PbNd3Sn3TaO14 (space group P21); r2SCAN meta-GGA; lattice thermal conductivity along the a axis at 300 K from the Boltzmann transport equation with r2SCAN: 1.39 W m-1 K-1; component of the lattice thermal conductivity tensor along b at 300 K (DFT-r2SCAN, BTE): 1.55 W m-1 K-1; κL,c(300 K) from DFT (r2SCAN) + phonon BTE: 1.12 W m-1 K-1; mean free path above which phonons carry half of the heat at 300 K (Boltzmann transport, r²SCAN): 12.5 nm; directionally averaged lattice thermal conductivity κl at 300 K for a monoisotopic composition (Peierls–Boltzmann equation, r2SCAN): 1.35 W m-1 K-1; four-phonon scattering rate of heat-carrying phonons normalized to their total rate at 300 K (Boltzmann equation, r2SCAN functional): 9.0 %
HfMn3P2 (space group C2/m); r2SCAN meta-GGA; mean atoms-in-molecules (AIM) charge on Hf: 1.67 e; mean atoms-in-molecules (AIM) charge on Mn: 0.37 e; mean atoms-in-molecules (AIM) charge on P: -1.40 e
Hf3PdPt2Zn2Al (space group Amm2); r2SCAN meta-GGA; bandgap calculated with spin–orbit coupling (SOC): 0.00 eV
Cs2MnRhS4 (space group C2/c); r2SCAN+rVV10; electron effective mass at 5° from [10−1]: 2.1 m_0; electron effective mass at 11° from [101]: 2.5 m_0; conduction-band effective mass along b: 3.2 m_0